Calculated properties

Compound & Space group & System & Functional & Remark & Result \\
\hline
MgCdSTe & P3m1 & uniaxial strain ε = +1% along [0001] & revTPSS & - & cell volume per atom 29 Å^3/atom \\
Y$_3$Pt$_7$Au$_2$ & R-3m & - & r²SCAN & - & modulus of rigidity 53.2 GPa; elastic modulus (E) 145 GPa; Poisson coefficient 0.36; density ρ 15 g/cm³; inverse volume compressibility 175 GPa; universal anisotropy factor A$_U$ 1.0 \\
CdPtSn$_2$O$_6$ & Cmmm & pressurized to 6 GPa & r2SCAN+rVV10 & - & DOS within ~0.2 eV of E$_F$ 0.057 states/eV per atom \\
GaAs/Al$_{0.4375}$Ga$_{0.5625}$As$_{0.375}$P$_{0.625}$, strained to GaAs (001) & - & - & HSE06 + SOC & - & conduction band lineup (Al$_{0.4375}$Ga$_{0.5625}$As$_{0.375}$P$_{0.625}$ measured from GaAs) 0.103 eV; valence band lineup (GaAs measured from Al$_{0.4375}$Ga$_{0.5625}$As$_{0.375}$P$_{0.625}$) 0.425 eV; computed bandgap of GaAs 1.304 eV; computed bandgap of Al$_{0.4375}$Ga$_{0.5625}$As$_{0.375}$P$_{0.625}$ 1.832 eV \\
CsBr$_2$ & C2/m & constrained to the FrBr$_2$ lattice & HSE & - & computed electronic band gap 3.3 eV \\
CdHg$_2$S$_2$Se & Cmc2$_1$ & - & r²SCAN & doubtful: the gap is so narrow that the bands may be inverted & m$_e$* 0.04 m_0 \\
NbIrIn & P-62m & - & r²SCAN & - & Bader volume averaged over Nb sites 14.5 Å^3; Bader volume averaged over Ir sites 21.0 Å^3; Bader volume averaged over In sites 16.2 Å^3 \\
Cs$_2$TeCl$_4$F$_2$ & I4/mmm & - & r2SCAN+rVV10 & - & density of states effective mass for electrons 3.5 m_0; effective density of states in the conduction band at 300 K 1.7e+20 cm^-3; energy difference between the first and second conduction bands 0.65 eV; hole effective mass 1.6 m_0; valence band DOS mass 4.1 m_0; hole effective density of states (Nv) at 300 K 2.1e+20 cm^-3 \\